Computed values

Calculations on Tl₂ZnCrF₆ in P4/mmm, tetragonal with DFT-HSE06 yield a HSE06 band gap reduction on ferromagnetic spin alignment of 0.36 eV and a HSE06 band gap in the ferromagnetic state of 2.96 eV.